## tetragonal ZnPtRuNb (I-4m2)
r2SCAN meta-GGA results
stiffness coefficient c11: 284 GPa
stiffness coefficient c12: 201 GPa
stiffness coefficient c13: 205 GPa
stiffness coefficient c33: 318 GPa
stiffness coefficient c44: 105 GPa
stiffness coefficient c66: 157 GPa

## tetragonal Ga₂Ir₂NiFeTi₂ (P-4m2)
r2SCAN meta-GGA results
stiffness coefficient c11: 328 GPa
stiffness coefficient c12: 91.3 GPa
stiffness coefficient c13: 174 GPa
stiffness coefficient c33: 259 GPa
stiffness coefficient c44: 112 GPa
stiffness coefficient c66: 11.3 GPa

## Ti2Zn2Al (Cmmm)
r2SCAN meta-GGA results
stiffness coefficient c44: 42.4 GPa
stiffness coefficient c55: 89.7 GPa
stiffness coefficient c66: 102 GPa

## tetragonal InBO₂ (P4₁)
r2SCAN meta-GGA results
stiffness coefficient c11: 24.8 GPa
stiffness coefficient c12: 11.4 GPa
stiffness coefficient c13: 21.6 GPa
stiffness coefficient c33: 90.6 GPa
stiffness coefficient c44: 21.0 GPa
stiffness coefficient c66: 13.4 GPa

## orthorhombic MgSc₈ (Fmmm)
r2SCAN meta-GGA results
stiffness coefficient c11: 74.9 GPa
stiffness coefficient c12: 48.2 GPa
stiffness coefficient c13: 37.7 GPa
stiffness coefficient c22: 62.7 GPa
stiffness coefficient c23: 48.8 GPa
stiffness coefficient c33: 75.7 GPa

## tetragonal CuSrPS₄ (I-4)
r2SCAN+rVV10 and r2SCAN results
stiffness coefficient c11: 64.4 GPa
stiffness coefficient c12: 27.4 GPa
stiffness coefficient c13: 29.8 GPa
stiffness coefficient c33: 34.1 GPa
stiffness coefficient c44: 15.9 GPa
stiffness coefficient c66: 10.8 GPa

## triclinic C₁₃H₁₀ClNO₃S (P-1)
r2SCAN+rVV10 results
stiffness coefficient c44: 9.8 GPa
stiffness coefficient c55: 9.4 GPa
stiffness coefficient c66: 4.7 GPa
stiffness coefficient c14: 0.2 GPa
stiffness coefficient c15: 0.2 GPa
stiffness coefficient c16: 0.4 GPa

## orthorhombic Bi₂In₆Ir (Amm2)
r2SCAN+rVV10 results
stiffness coefficient c11: 95.9 GPa
stiffness coefficient c12: 43.7 GPa
stiffness coefficient c13: 53.2 GPa
stiffness coefficient c22: 90.5 GPa
stiffness coefficient c23: 50.8 GPa
stiffness coefficient c33: 95.8 GPa

## hexagonal Ir₂CrTiB₂ (P-62m)
r2SCAN meta-GGA results
stiffness coefficient c11: 518 GPa
stiffness coefficient c12: 140 GPa
stiffness coefficient c13: 186 GPa
stiffness coefficient c33: 366 GPa
stiffness coefficient c44: 160 GPa

## La2CuAg (Pmc21)
r2SCAN meta-GGA results
stiffness coefficient c44: 9.5 GPa
stiffness coefficient c55: 21.4 GPa
stiffness coefficient c66: 15.3 GPa

## tetragonal ordered Mg₀.₂Zn₀.₈Rh (P4/mmm)
r2SCAN meta-GGA results
stiffness coefficient c11: 249 GPa
stiffness coefficient c12: 143 GPa
stiffness coefficient c13: 141 GPa
stiffness coefficient c33: 246 GPa
stiffness coefficient c44: 104 GPa
stiffness coefficient c66: 105 GPa

## triclinic CrZnSiO₅ (P-1)
r2SCAN+U results
stiffness coefficient c11: 245 GPa
stiffness coefficient c12: 90.7 GPa
stiffness coefficient c13: 101 GPa
stiffness coefficient c22: 249 GPa
stiffness coefficient c23: 105 GPa
stiffness coefficient c33: 254 GPa